Simulation summary

| Crystal | Symmetry | Functional | Result |
|---|---|---|---|
| HfZrBiAs | P-6m2 | DFT-r2SCAN | interband ε2 (3 eV) 19; interband ε2 (5 eV) 9.4 |
| Pd6Cu2Ag | P-6m2 | DFT-r2SCAN | interband ε2 (3 eV) 10; interband ε2 (5 eV) 5.1 |
| Hf6AlSn | P4/mmm | DFT-r2SCAN | interband ε2 (0.5 eV) 76; interband ε2 (0.75 eV) 53; interband ε2 (1 eV) 50; interband ε2 (1.25 eV) 42; interband ε2 (1.5 eV) 31; interband ε2 (2 eV) 22 |
| Ta4AlC2P | P-6m2 | DFT-r2SCAN | interband ε2 (0.5 eV) 25; interband ε2 (0.75 eV) 42; interband ε2 (1 eV) 28; interband ε2 (1.25 eV) 21; interband ε2 (1.5 eV) 28; interband ε2 (2 eV) 18 |
| Ti5Cu | P-62m | DFT-r2SCAN | interband ε2 (3 eV) 15; interband ε2 (5 eV) 7.2 |
| Ba2Ag5Ga3 | P-4m2 | DFT-r2SCAN | interband ε2 (0.5 eV) 49; interband ε2 (0.75 eV) 51; interband ε2 (1 eV) 40; interband ε2 (1.25 eV) 29; interband ε2 (1.5 eV) 28; interband ε2 (2 eV) 15 |
| C15 TaV2 | - | DFT-r2SCAN | interband ε2 (3 eV) 16; interband ε2 (5 eV) 13 |
| CaRh2Ga9 | P6/mmm | DFT-r2SCAN | interband ε2 (0.5 eV) 15; interband ε2 (0.75 eV) 22; interband ε2 (1 eV) 25; interband ε2 (1.25 eV) 28; interband ε2 (1.5 eV) 36; interband ε2 (2 eV) 39 |
| Ca4Zn2In | R-3m | DFT-r2SCAN | interband ε2 (3 eV) 5.7; interband ε2 (5 eV) 4.1 |
| Ru2Rh6Pt | C2/m | DFT-r2SCAN | interband ε2 (0.5 eV) 278; interband ε2 (0.75 eV) 128; interband ε2 (1 eV) 78; interband ε2 (1.25 eV) 63; interband ε2 (1.5 eV) 52; interband ε2 (2 eV) 35 |
| Mg4CuAu2 | R-3m | DFT-r2SCAN | interband ε2 (3 eV) 7.1; interband ε2 (5 eV) 3.5 |
| CaCuAuGa2 | I-4m2 | DFT-r2SCAN | interband ε2 (0.5 eV) 52; interband ε2 (0.75 eV) 27; interband ε2 (1 eV) 27; interband ε2 (1.25 eV) 16; interband ε2 (1.5 eV) 12; interband ε2 (2 eV) 11 |